HfNbAs in Pnma | r2SCAN | compression modulus: 172 GPa